Computed values

[revTPSS] TiS3 (Cmcm, no. 63), 2D form, 1-layer (remark: doubtful: the gap is so narrow that the bands may be inverted): effective mass of electrons = 0.55 mₑ
[r²SCAN] Sc3O (R-3c, no. 167): magnetization M = 0.0 μB/atom